Sc2PdPt3Si4 [P-4m2] by DFT-r2SCAN → position of the reflectivity dip 480 nm, reflectance at the dip 42 %
tetragonal Bi2La4N [I4/mmm, #139] by r²SCAN+rVV10 → formation energy -1.20 eV atom⁻¹
cubic Be2Au [Fd-3m, #227] by DFT-r2SCAN → average volume per atom 10.9 Å3/atom
triclinic TaMnCa2O6 [P-1, #2] by r²SCAN+U → largest on-site spin moment (sphere-integrated) 3.33 Bohr magnetons
monoclinic Ga3InP3Sb [Pm, #6] by BEEF-vdW → frequency of the lowest Γ-point optical mode (negative values denote imaginary frequencies) 46.31 cm⁻¹
hexagonal RuNbB [P-62m, #189] by DFT-r2SCAN → ε′(633 nm) 15, imaginary permittivity ε″ at 633 nm 31
orthorhombic In3Au8La3 [Immm, #71] by DFT-r2SCAN → ε′(633 nm) -11, imaginary permittivity ε″ at 633 nm 16
tetragonal GaCo3 [P4/mmm, #123] by DFT-r2SCAN → magnetization μ_0M (r2SCAN) 1.29 T